Simulation summary

GGA-PBEsol run on AcLaLi4K2As4 [C2/m], under biaxial strain of -0.5% in the (001) plane finished: wavenumber of the lowest-lying optical phonon at the Brillouin zone centre (negative if imaginary) = 67.63 cm^-1